DFT results

At the r2SCAN meta-GGA level, Cd1 S1 Se1 Zn1 (R3m) shows a unit-cell volume (hexagonal axes) of 287.5 Å³ and a number of formula units Z of 3.
At the vdW-DF3-opt1 level, In1 K1 P2 S6 (Imm2) shows a unit-cell volume of 472.1 Å³ and a number of formula units Z of 2.